Calculated properties

[r2SCAN+U shifted to the HSE06 gap] Pb3Mn5V2O16 in P-3m1: refractive index at long wavelengths = 2.52, electronic permittivity = 6.37, refractive index at 589 nm = 2.96, birefringence at long wavelengths = 0.022, birefringence at 589 nm = 0.090, onset of direct absorption at 1 per μm = 1.93 eV
[r2SCAN+rVV10] HfNbTe4 in C2/m: sizes of spin moments (with spin-orbit coupling, Nb) = 0.50 μB, net spin moment (with spin-orbit coupling) = 0.67 μB per formula unit